1. double perovskite Sr2LaBiO6: r2SCAN cell volume (Z = 2) 317.8 Å³, volume per atom 15.89 Å³
2. CdBe2O3 (cadmium beryllium oxide) (space group Pca21): r2SCAN cell volume (Z = 8) 433.0 Å³
3. Zr8Fe3Ge (zirconium iron germanide) (space group P422): PBEsol cell volume (12 atoms) 220.1 Å³
4. Bi2Sb4Se2Te7 (space group Cm): PBE+D3(BJ) cell volume (30 atoms) 932.0 Å³